Calculated properties

compound; symmetry; case; functional; Sb isomer shift relative to InSb [mm/s]; Sb quadrupole coupling constant [mm/s]; electric field gradient (EFG) V_zz at antimony nuclei [×10²¹ V/m²]; EFG asymmetry parameter η at the Sb site
O8RbS2Sb; R32, #155; 121Sb Mössbauer spectrum; r²SCAN; -12.84; 1.58; -3.61; 0.00
N2SbU2; I4/mmm, #139; 121Sb Mössbauer spectrum; r²SCAN; 0.65; 1.02; -2.34; 0.89